DFT results

## Al2InZr in P4/mmm
MACE-MPA-0 (machine-learned potential) results
volume of the unit cell: 75.41 Å³
number of formula units Z: 1

## S-phase Al2CuMg
PBEsol results
volume of the unit cell (Z = 4): 259.1 Å³
volume per atom: 16.20 Å³

## MoWO6 in P4/mmm
PBE results
volume of the unit cell: 112.7 Å³
number of formula units Z: 1

## AgScF4 in P4/mmm
PBEsol results
volume of the unit cell: 75.09 Å³
number of formula units Z: 1
volume per atom: 12.52 Å³

## AlOCl in Pmmn
rev-vdW-DF2 results
volume of the unit cell (6 atoms): 89.55 Å³

## Mo3O8 in P2_1/m
r2SCAN+U results
volume of the unit cell (Z = 2): 306.7 Å³

## HgCd3In8Se16 in P-4
r2SCAN+rVV10 results
volume of the unit cell: 800.0 Å³
number of formula units Z: 1

## rhombohedral Sb2Se3
r2SCAN+rVV10 results
volume of the unit cell (hexagonal axes, Z = 3): 408.8 Å³

## AgZrHf in I4mm
r²SCAN results
volume of the unit cell (Z = 2): 124.9 Å³
volume per atom: 20.82 Å³

## Pt3PdHgS5 in C2
r2SCAN+rVV10 results
volume of the unit cell (Z = 4): 774.4 Å³

## In5NaSe8 in F-43m
r2SCAN+rVV10 results
volume of the unit cell: 1498 Å³
number of formula units Z: 4

## D019 Ir3W
mBEEF results
volume of the unit cell (Z = 2): 111.2 Å³

## ScTlCaN2 in R3m
PBEsol results
volume of the unit cell (hexagonal axes): 233.9 Å³
number of formula units Z: 3
volume per atom: 15.59 Å³

## Nb4CN3 in Fmm2
r2SCAN+SOC results
volume of the unit cell: 352.0 Å³
number of atoms in the cell: 32

## BaGeAs2 in P3m1
PBE+D3(BJ) results
volume of the unit cell (4 atoms): 132.5 Å³

## SnS2 in Fdd2
PET-OMAD-S (machine-learned potential) results
remark: doubtful: it relaxed to a cell whose proportions differ from the given one's by over 8%
volume of the unit cell: 656.9 Å³
number of atoms in the cell: 24
volume per atom: 27.37 Å³